{"formula": "InMnYS₃", "sg": "Cmcm", "xc": "DFT (r2SCAN)", "c-axis hole effective mass [mₑ]": 1.0, "hole effective mass along [100] [mₑ]": 1.0, "b-axis hole mass mh,b [mₑ]": 2.1}
{"formula": "TaZrBa₂S₆", "sg": "P2₁/c", "case": "hole-type charge carriers", "xc": "r2SCAN + spin-orbit coupling", "remark": "The undoped crystal's own electrons and holes change the coefficient by 10 μV/K or more up to 10²¹ per cm³ at 300 K, up to 10²¹ at 600 K and up to 10²¹ at 900 K, and the second set's often at heavier doping and lower temperature too. Those values, of which some even have their sign reversed, hang on the overlap, and on giving electrons and holes the same relaxation time. r2SCAN can close a real gap. HSE06 gives these bands no gap", "Seebeck coefficient at 600 K and a carrier concentration of 1e+18 cm⁻³ [uV/K]": -20, "Seebeck coefficient at 600 K and a carrier concentration of 1e+19 cm⁻³ [uV/K]": -20, "Seebeck coefficient at 600 K and a carrier concentration of 1e+20 cm⁻³ [uV/K]": -21, "Seebeck coefficient at 600 K and a carrier concentration of 1e+21 cm⁻³ [uV/K]": -26}
{"formula": "trigonal SrZn₂As₂ (0001) on a cubic LaP (100) substrate", "xc": "r2SCAN+rVV10", "work of separation per unit area [J m-2]": 1.00, "closest atomic contact across the interface [Å]": 2.32, "interface dipole potential step ΔV [eV]": 0.99}
{"formula": "Au₄Cu₃Pd", "sg": "P4/mmm", "xc": "DFT (r2SCAN)", "plasma energy ħω_p [eV]": 6.95, "rms Fermi velocity ⟨v_F²⟩^(1/2) [×10⁵ m/s]": 9.74, "ρλ [×10⁻¹⁶ Ω m²]": 10.6, "ħω_p,min [eV]": 6.68, "Drude plasma energy (maximum over directions) [eV]": 7.45, "electrical resistivity times electron mean free path (ρ·λ) for transport along the best axis [×10⁻¹⁶ Ω m²]": 10.5}